First-principles data

formula, symmetry, case, functional, remark, result
Sr2B5O9(OH)·H2O, P1, "Be on B's site, site 1a at 0.35 0.16 0.42", r2SCAN with HSE06 band edges, further charges may be stable, "zero-phonon transition energy for electron capture by the q = 0 defect 5.55 eV; lattice reorganization energy λ (e⁻ capture, initial q = 0) 1.41 eV; mean phonon energy of the q → q − 1 electron-capture transition with q = 0 97 meV; lower-bound estimate of the Huang–Rhys parameter S for electron trapping in charge state 0 14.4; classical electron capture barrier ΔE_b (initial charge 0) 3.05 eV; luminescence peak if a centre of charge 0 captures an electron radiatively 4.14 eV"
ZnO, -, point defect C(O), r2SCAN with HSE06 band edges, -, ZPL for capture of a valence-band hole (initial charge state 0) 1.35 eV; structural relaxation energy after a defect of charge 0 captures a hole 0.50 eV; average vibrational quantum for hole capture by a center of charge 0 42 meV; lower bound on the Huang–Rhys factor S for hole capture in charge state 0 11.9; classical barrier for nonradiative hole capture in charge state 0 0.37 eV; PL peak position for radiative hole capture by the 0 charge state 0.85 eV
PtSr8Si2O14, C2, "point defect V(O), site 4c at 0.04 0.5 0.76", r2SCAN with HSE06 band edges, further charges may be stable, "zero-phonon transition energy for electron capture by the q = +1 defect 2.94 eV; lattice reorganization energy λ (e⁻ capture, initial q = +1) 0.85 eV; mean phonon energy of the q → q − 1 electron-capture transition with q = +1 64 meV; lower-bound estimate of the Huang–Rhys parameter S for electron trapping in charge state +1 13.3; classical electron capture barrier ΔE_b (initial charge +1) 1.28 eV; luminescence peak if a centre of charge +1 captures an electron radiatively 2.09 eV"
bixbyite In2O3, Ia-3, "point defect Sr(In), site 8a at 0 0 0", HSE06, -, "zero-phonon transition energy for electron capture by the q = 0 defect 1.96 eV; lattice reorganization energy λ (e⁻ capture, initial q = 0) 1.06 eV; mean phonon energy of the q → q − 1 electron-capture transition with q = 0 49 meV; lower-bound estimate of the Huang–Rhys parameter S for electron trapping in charge state 0 21.5; classical electron capture barrier ΔE_b (initial charge 0) 0.19 eV; luminescence peak if a centre of charge 0 captures an electron radiatively 0.90 eV"
CaFe2O4-type Al2MgO4, -, point defect Mg(i), r2SCAN with HSE06 band edges, further charges may be stable, ZPL for capture of a valence-band hole (initial charge state +1) 6.00 eV; structural relaxation energy after a defect of charge +1 captures a hole 1.76 eV; average vibrational quantum for hole capture by a center of charge +1 69 meV; lower bound on the Huang–Rhys factor S for hole capture in charge state +1 25.6; classical barrier for nonradiative hole capture in charge state +1 2.55 eV; PL peak position for radiative hole capture by the +1 charge state 4.24 eV
WScN3, R3c, point defect V(W), r2SCAN with HSE06 band edges, further charges may be stable, ZPL for capture of a valence-band hole (initial charge state +1) 2.19 eV; structural relaxation energy after a defect of charge +1 captures a hole 1.41 eV; average vibrational quantum for hole capture by a center of charge +1 76 meV; lower bound on the Huang–Rhys factor S for hole capture in charge state +1 18.6; classical barrier for nonradiative hole capture in charge state +1 0.11 eV
Ca5SrO6, C2/m, "point defect V(O), site 8j at 0.24 0.33 0.75", r2SCAN with HSE06 band edges, further charges may be stable, zero-phonon transition energy for electron capture by the q = +2 defect 2.94 eV; mean phonon energy of the q → q − 1 electron-capture transition with q = +2 51 meV; luminescence peak if a centre of charge +2 captures an electron radiatively 2.11 eV
delafossite GaCuO2, R-3m, point defect Ni(Cu), r2SCAN with HSE06 band edges, -, "zero-phonon transition energy for electron capture by the q = +1 defect 1.47 eV; lattice reorganization energy λ (e⁻ capture, initial q = +1) 0.18 eV; luminescence peak if a centre of charge +1 captures an electron radiatively 1.28 eV; free-to-bound emission linewidth at room temperature (electron capture in charge state +1) 0.23 eV"
anticotunnite Li2O, -, point defect N(O), r2SCAN with HSE06 band edges, -, zero-phonon transition energy for electron capture by the q = 0 defect 4.81 eV; mean phonon energy of the q → q − 1 electron-capture transition with q = 0 78 meV; luminescence peak if a centre of charge 0 captures an electron radiatively 3.59 eV
K4GeSe4, P-43n, "point defect Br(Se), site 24i at 0.1 0.35 0.61", r2SCAN+rVV10 with HSE06 band edges, -, ZPL for capture of a valence-band hole (initial charge state 0) 1.62 eV; structural relaxation energy after a defect of charge 0 captures a hole 0.86 eV; average vibrational quantum for hole capture by a center of charge 0 19 meV; lower bound on the Huang–Rhys factor S for hole capture in charge state 0 44.8; classical barrier for nonradiative hole capture in charge state 0 0.17 eV; PL peak position for radiative hole capture by the 0 charge state 0.76 eV
h-BN, P63/mmc, interstitial Si, DD-RSH-CAM, -, "zero-phonon transition energy for electron capture by the q = +1 defect 3.42 eV; lattice reorganization energy λ (e⁻ capture, initial q = +1) 1.57 eV; luminescence peak if a centre of charge +1 captures an electron radiatively 1.85 eV; free-to-bound emission linewidth at room temperature (electron capture in charge state +1) 0.79 eV"
Nb2Se9, P-1, "point defect F(Se), site 2i at 0.23 0.43 0.09", r2SCAN+rVV10 with HSE06 band edges, further charges may be stable, "zero-phonon transition energy for electron capture by the q = 0 defect 0.88 eV; lattice reorganization energy λ (e⁻ capture, initial q = 0) 0.22 eV; mean phonon energy of the q → q − 1 electron-capture transition with q = 0 26 meV; luminescence peak if a centre of charge 0 captures an electron radiatively 0.66 eV"
Y4GeO8, Pnma, Ge vacancy, r2SCAN with HSE06 band edges, -, "zero-phonon transition energy for electron capture by the q = -3 defect 2.63 eV; lattice reorganization energy λ (e⁻ capture, initial q = -3) 1.04 eV; mean phonon energy of the q → q − 1 electron-capture transition with q = -3 53 meV; classical electron capture barrier ΔE_b (initial charge -3) 0.60 eV; luminescence peak if a centre of charge -3 captures an electron radiatively 1.59 eV; free-to-bound emission linewidth at room temperature (electron capture in charge state -3) 0.63 eV"
molybdenite (MoS2), P63/mmc, point defect Re(Mo), r2SCAN+rVV10 with HSE06 band edges, -, ZPL for capture of a valence-band hole (initial charge state 0) 1.07 eV; structural relaxation energy after a defect of charge 0 captures a hole 0.17 eV; average vibrational quantum for hole capture by a center of charge 0 24 meV; lower bound on the Huang–Rhys factor S for hole capture in charge state 0 7.2; classical barrier for nonradiative hole capture in charge state 0 1.19 eV; PL peak position for radiative hole capture by the 0 charge state 0.90 eV
wolframite-type VInO4, P2/c, "point defect F(O), site 4g at 0.29 0.4 0.04", r2SCAN with HSE06 band edges, further charges may be stable, ZPL for capture of a valence-band hole (initial charge state 0) 2.56 eV; structural relaxation energy after a defect of charge 0 captures a hole 0.64 eV; average vibrational quantum for hole capture by a center of charge 0 77 meV; lower bound on the Huang–Rhys factor S for hole capture in charge state 0 8.3; classical barrier for nonradiative hole capture in charge state 0 1.44 eV; PL peak position for radiative hole capture by the 0 charge state 1.92 eV
clinopyroxene ZnSiO3, -, point defect Zn(i), r2SCAN with HSE06 band edges, further charges may be stable, ZPL for capture of a valence-band hole (initial charge state 0) 4.39 eV; structural relaxation energy after a defect of charge 0 captures a hole 1.75 eV; average vibrational quantum for hole capture by a center of charge 0 46 meV; classical barrier for nonradiative hole capture in charge state 0 1.00 eV; PL peak position for radiative hole capture by the 0 charge state 2.65 eV; PL band width W(300 K) for hole capture by the 0 state 0.79 eV